{"compound": "BiCu2Pd9", "space_group": "P4/mmm, no. 123", "system": "Au_Pd (site 2 of 4), 1 in 18", "method": "SG4", "density of states within about 0.4 eV of the Fermi level [states/eV per atom]": 0.827}
{"compound": "Sc6Se5Zn", "space_group": "C2/m, no. 12", "method": "r2SCAN meta-GGA", "density of states within about 0.4 eV of the Fermi level [states/eV per atom]": 0.391}
{"compound": "AgPd2Sc", "space_group": "P4/mmm, no. 123", "method": "DFT (PBEsol)", "density of states within about 0.4 eV of the Fermi level [states/eV per atom]": 0.473}
{"compound": "Pd3S2Te", "space_group": "R32, no. 155", "method": "rSCAN", "density of states within about 0.4 eV of the Fermi level [states/eV per atom]": 0.556}